First-principles data

Calculations on K3Nd2YSe6 [C2/m, no. 12] with r²SCAN+rVV10 yield a volume of the conventional unit cell (24 atoms) of 716.2 Å³.
With HSE06 hybrid DFT, we obtain for La2Se3 [Pnma, no. 62] a volume of the conventional unit cell (Z = 4) of 562.6 Å³ and a volume per atom of 28.13 Å³.
With GGA-PBEsol, we obtain for KO3I [P21/m, no. 11] a volume of the conventional unit cell (Z = 2) of 189.1 Å³.
Calculations on cristobalite-type BPO4 with PET-OMAD-S (machine-learned potential) yield a volume of the conventional unit cell of 128.5 Å³ and a number of atoms in the cell of 12.